First-principles data

Formula	Space group	Case	Theory	Result
Cd2 Pb1 Se2 Te1	No. 156	-	PET-OMAD-S (machine-learned potential)	lowest optical phonon frequency at Γ (imaginary shown as negative) 31.11 cm⁻¹
O4 P1 Sc1	No. 65	-	GGA-PBEsol	lowest optical phonon frequency at Γ (imaginary shown as negative) 124.8 cm⁻¹
K2 S1 Sn1 Te2	No. 156	-	HSE	lowest optical phonon frequency at Γ (imaginary shown as negative) 34.91 cm⁻¹
BaCuBSe3	C2/m	at 6 GPa	GGA-PBEsol	lowest optical phonon frequency at Γ (imaginary shown as negative) -50.53 cm⁻¹
C3 Cd2 N6 Zn1	No. 12	-1% biaxial strain in the (010) plane	r²SCAN	lowest optical phonon frequency at Γ (imaginary shown as negative) 84.98 cm⁻¹; one-third of the trace of the high-frequency dielectric tensor 4.273; polarization-averaged long-wavelength refractive index 2.067
C1 Si13	No. 160	-	GGA-PBEsol	lowest optical phonon frequency at Γ (imaginary shown as negative) 64.25 cm⁻¹
Ag1 Ti1	No. 51	+1.2% biaxial strain in the (010) plane	GGA-PBEsol	lowest optical phonon frequency at Γ (imaginary shown as negative) 85.72 cm⁻¹
Mo1 Ru3	No. 194	on the lattice of MoCo3	GGA-PBEsol	lowest optical phonon frequency at Γ (imaginary shown as negative) 186.4 cm⁻¹
CuGeBi	F-43m	-	r²SCAN	lowest optical phonon frequency at Γ (imaginary shown as negative) 49.28 cm⁻¹
As2 In4 N1 P1	No. 160	-	GGA-PBEsol	lowest optical phonon frequency at Γ (imaginary shown as negative) 32.81 cm⁻¹
As3 B4 N1	No. 38	-	GGA-PBEsol	lowest optical phonon frequency at Γ (imaginary shown as negative) -206.9 cm⁻¹
Al3 N2 P1	No. 156	-	rev-vdW-DF2	lowest optical phonon frequency at Γ (imaginary shown as negative) 126.2 cm⁻¹